Calculated properties

r²SCAN predicts that YScMn2Si2C in Cm has a partial DOS of Y 4d states at E_F per eV and Y atom of 0.39, a partial DOS of Sc 3d states at E_F per eV and Sc atom of 0.51, a partial DOS of Mn 3d states at E_F per eV and Mn atom of 0.80, a partial DOS of Si 3p states at E_F per eV and Si atom of 0.22 and a partial DOS of C 2p states at E_F per eV and C atom of 0.088.
HSEsol predicts that the (0001) surface of BLa2Pd6 in R-3m (20.5 Å slab) has an average DOS within approximately ±0.2 eV of the Fermi level of 0.257 states/eV per atom.
r2SCAN+SOC gives AcBrGeMg in R-3m a valence-band spin splitting of 0.00 meV, a k-linear spin-splitting coefficient of the valence band of 0.00 eV Å, a conduction-band spin splitting of 0.00 meV and a k-linear conduction-band spin-splitting coefficient of 0.00 eV Å.
revTPSS gives Al3FeTc2 in Pmmm a crystal density of 6.84 g/cm^3 and a DOS at E_F of 0.81 per eV per atom.
r²SCAN gives MgPdSn3 in C2/m a palladium 4d occupation number per atom of 9.4, a centre of gravity of the occupied Pd 4d states with respect to the Fermi energy of -3.80 eV, a tin 5s occupation number per atom of 1.6, a centre of gravity of the occupied Sn 5s states with respect to the Fermi energy of -7.00 eV, a tin 5p occupation number per atom of 2.6 and a centre of gravity of the occupied Sn 5p states with respect to the Fermi energy of -3.12 eV.
r2SCAN+rVV10 predicts that amorphous Sb50Ge17Se33 (remark: a learned potential made the glass; this method failed its lab check; its conductivities tend to be low) has a vibrational thermal conductivity at 600 K in the Allen–Feldman model of 0.158 W/(m K).
r2SCAN+U gives Fe3Cm(BO3)4 in R32 a m_e* of 40.00 m₀.
r²SCAN predicts that BCo3YZn in P6/mmm has a site-projected magnetic moment of Co of 0.98 μ_B, a site-projected magnetic moment of Zn of -0.03 μ_B and a site-projected magnetic moment of B of -0.07 μ_B.
r2SCAN+rVV10 gives Ag2Cl6IrK in R-3 an avg. Bader charge (K) of 0.87 e, an avg. Bader charge (Ag) of 0.59 e, an avg. Bader charge (Ir) of 1.08 e and an avg. Bader charge (Cl) of -0.52 e.
HSE gives F on S's site next to O on S's site in 2H-MoS2 in P63/mmc a (0/+) level relative to the valence band maximum of 0.55 eV, a (0/+) level's depth below the conduction band minimum of 0.89 eV, a (-/0) level relative to the valence band maximum of 1.41 eV and a (-/0) level's depth below the conduction band minimum of 0.03 eV.
r²SCAN predicts that Hf2AlC in R-3m has a DOS(E_F) (with SOC) of 0.25 per eV per atom and a cohesion energy calculated with SO coupling of 6.55 eV/atom.
r2SCAN+rVV10 predicts that As2InSe3Y6 in C2/m has a plasma frequency of 3.13 eV, a Fermi-surface rms average of v_F of 5.79 ×10⁵ m/s, an interconnect figure of merit ρλ of 30.3 ×10⁻¹⁶ Ω m², a smallest principal plasma frequency of 2.93 eV, a max. plasma freq. of 3.28 eV and a ρλ product along the best axis of 27.0 ×10⁻¹⁶ Ω m².
r²SCAN gives BiMg2Na3O6 in C2/m (T = 300 K) a phonon thermal conductivity (κ_ph) of 6.1 W/(m K), an isotopically pure κ_ph of 6.1 W/(m K), a lattice thermal conductivity at a grain size of 100 nm of 4.2 W/(m K), a lattice heat diffusivity of 2.1 mm²/s, a constant-volume heat capacity of 2.91 MJ/(m³ K) and a heat-capacity-weighted anharmonic linewidth (% of frequency) of 1.5.
r²SCAN predicts that HfLaO in P-3 has an E_f of -1.99 eV/atom.
HSE predicts that Si_Al in amorphous LaAlO (atomic ratio La:Al:O = 20:20:60) (site-averaged) (remark: this method missed its lab check; a learned potential made the glass) has a vertical level position in the gap measured from E_V, charge change -1 to 0 of 1.59 eV and a vertical transition level (-1 → 0), depth below the conduction band minimum of 3.68 eV.
r²SCAN gives O4TaTc in I41md a maximal altermagnetic spin-splitting energy of 0.46 eV, an average altermagnetic spin splitting of 0.161 eV and an energy gain of the most stable altermagnetic configuration over the lowest non-altermagnetic one of 41.7 meV per magnetic atom.
r²SCAN predicts that CuIr5Ti6 in Cmmm has a partial DOS of Ti 3d states at E_F per eV and Ti atom of 1.09, a partial DOS of Ir 5d states at E_F per eV and Ir atom of 0.32 and a partial DOS of Cu 3d states at E_F per eV and Cu atom of 0.12.
r2SCAN+U+rVV10 gives TlFeBr3 in Pnma a mean Bader atomic volume of thallium of 29.3 Å3, a mean Bader atomic volume of iron of 12.1 Å3 and a mean Bader atomic volume of bromine of 32.1 Å3.
PET-MAD-S 1.6 (machine-learned potential) gives O8PdSrV2 in P-3 an incompressibility of 41 GPa.
r²SCAN predicts that BaO6SiTe in P-31c has a Pugh's ductility index (B/G) of 2.07, a v_l of 6.11 km/s, a transverse wave speed c_T of 3.31 km/s, a mean sound velocity v_m of 3.69 km/s, a Θ_D of 457 K and a κ_L,min of 1.2 W/(m K).
r2SCAN+rVV10 gives C14H16N4O4Sn in P-1 a nitrogen 2p occupation number per atom of 2.6, a DOS-weighted average of E − E_VBM over occupied N 2p states of -5.78 eV, a hydrogen 1s occupation number per atom of 0.7, a DOS-weighted average of E − E_VBM over occupied H 1s states of -5.34 eV, a tin 5s occupation number per atom of 1.0 and a DOS-weighted average of E − E_VBM over occupied Sn 5s states of -6.56 eV.
r²SCAN predicts that Ge4La3Rh4 in Immm has an incompressibility of 119 GPa.
r²SCAN predicts that Au4BiGa3La2 in P-4m2 has a CIE 1976 lightness of 80, a redness (a*) of -2, a b* coordinate in CIELAB colour space of 5 and a CIELAB chroma of 6.
SevenNet-l3i5 (machine-learned potential) predicts that AsCd2Li2P in R3m has a volume of 20.3 Å^3/atom.